DFT results

[r²SCAN] AuLaOS (Cmme, #67), temperature: 300 K: intragranular κ_lat along the a axis (grain size 100 nm) = 3.6 W/(m K), lattice thermal conductivity κL of an individual 100 nm crystallite along the b axis = 4.6 W/(m K), κL along c in a single 100 nm grain = 0.86 W/(m K)
[r²SCAN] Cu2SrO4 (I41/a, #88), temperature: 600 K: intragranular κ_lat along the a axis (grain size 100 nm) = 4.8 W/(m K), lattice thermal conductivity κL of an individual 100 nm crystallite along the b axis = 4.8 W/(m K), κL along c in a single 100 nm grain = 5.2 W/(m K)